r²SCAN+DMFT at 600 K with a fixed double counting, paramagnetic, with an assumed rate for phonons run on Ru8Rh (I4/mmm) (remark: with mostly assumed scattering) finished: DMFT resistivity at 600 K = 9.00 uOhm cm, S (DMFT, 600 K) = 2.3 μV K⁻¹
r²SCAN+DMFT at 600 K with a fixed double counting, paramagnetic, with an assumed rate for phonons run on C14 Mn2Nb finished: DMFT resistivity at 600 K = 88 uOhm cm